Simulation summary

crystal, symmetry, functional, result
MnCo2Ge, I4/mmm, DFT-PBEsol, volume of the conventional unit cell 90.33 Å³; number of formula units Z 2; volume per atom 11.29 Å³
LaAu3Al, P63/mmc, DFT (r2SCAN), volume of the conventional unit cell (10 atoms) 214.2 Å³
Na2TlPSe4, I-42m, DFT (r2SCAN), volume of the conventional unit cell (Z = 2) 454.1 Å³; volume per atom 28.38 Å³
C18H28CoN6O12, P-1, r²SCAN+rVV10, volume of the conventional unit cell 574.6 Å³; number of formula units Z 1
CuCr2O4, Fd-3m, SevenNet-0 (machine-learned potential), volume of the conventional unit cell (56 atoms) 602.8 Å³
Ti3Co2Si3, Cmcm, DFT (r2SCAN), volume of the conventional unit cell (Z = 4) 429.7 Å³; volume per atom 13.43 Å³
CuTaCl6, R3, DFT (r2SCAN), volume of the conventional unit cell (hexagonal axes) 601.2 Å³; number of atoms in the cell 24; volume per atom 25.05 Å³
ordered AgGa0.5Al0.5O2, Pmma, BLYP+D3, volume of the conventional unit cell 192.0 Å³; number of atoms in the cell 16
Li2CrCl4, C2/m, DFT (r2SCAN), volume of the conventional unit cell 272.6 Å³; number of atoms in the cell 14
SrLaIr4, F-43m, HISS, volume of the conventional unit cell (Z = 4) 448.7 Å³
ordered Mg0.2Cd0.8Se0.4Te0.6, Cm, hybrid DFT (HSE06), volume of the conventional unit cell 645.5 Å³; number of atoms in the cell 20
Nb2RuPt, P4/mmm, DFT (r2SCAN), volume of the conventional unit cell 63.72 Å³; number of atoms in the cell 4
MgBeSi2As2P2, C2, DFT-PBEsol, volume of the conventional unit cell 317.2 Å³; number of atoms in the cell 16
PdBe5, P63mc, DFT (r2SCAN), volume of the conventional unit cell (12 atoms) 106.6 Å³
PbCd3Te4, R3m, DFT (r2SCAN), volume of the conventional unit cell (hexagonal axes) 913.3 Å³; number of atoms in the cell 24
Cd4HgS3Se2, Imm2, DFT (r2SCAN), volume of the conventional unit cell 536.9 Å³; number of formula units Z 2
KAgF6, R-3m, DFT-PBEsol, volume of the conventional unit cell (hexagonal axes) 361.8 Å³; number of atoms in the cell 24
GaAlN2, P3m1, DFT-PBEsol, volume of the conventional unit cell 174.6 Å³; number of atoms in the cell 16
Bi2TiAlO6, I4/m, MACE-MPA-0 (machine-learned potential), volume of the conventional unit cell 232.6 Å³; number of atoms in the cell 20
Sc3RhB2, Pmmm, DFT (r2SCAN), volume of the conventional unit cell (Z = 12) 1060 Å³
GaO, F-43m, WC, volume of the conventional unit cell (8 atoms) 111.8 Å³; volume per atom 13.98 Å³
hexagonal BaAl2O4, P63, r²SCAN+rVV10, volume of the conventional unit cell 823.8 Å³; number of atoms in the cell 56
Ti2MoNi, Fm-3m, DFT (LDA), volume of the conventional unit cell 218.4 Å³; number of atoms in the cell 16; volume per atom 13.65 Å³
YScO3, Ibca, hybrid DFT (HSE06), volume of the conventional unit cell 1066 Å³; number of formula units Z 16
CdCN2, R-3m, r²SCAN+D3(BJ)-ATM, volume of the conventional unit cell (hexagonal axes) 157.2 Å³; number of atoms in the cell 12
Lu2WO6, P42/mnm, DFT (r2SCAN), volume of the conventional unit cell (Z = 2) 232.7 Å³; volume per atom 12.93 Å³
Rb2SiI6, P63mc, r²SCAN+rVV10, volume of the conventional unit cell 706.7 Å³; number of formula units Z 2
BP, P63/mmc, PET-OMat-S (machine-learned potential), volume of the conventional unit cell (4 atoms) 41.50 Å³
Ge2LaNbO6, R3, rVV10, "volume of the conventional unit cell (hexagonal axes, 30 atoms) 439.7 Å³; volume per atom 14.66 Å³"
Sc5InN6, C2/m, DFT-PBEsol, volume of the conventional unit cell (Z = 2) 274.2 Å³; volume per atom 11.43 Å³
LaMnAu2, P4/mmm, DFT-PBEsol, volume of the conventional unit cell (4 atoms) 80.22 Å³; volume per atom 20.05 Å³
Al5As3Sb2, C2, PET-OMAD-S+D3(BJ) (machine-learned potential), volume of the conventional unit cell 488.7 Å³; number of formula units Z 2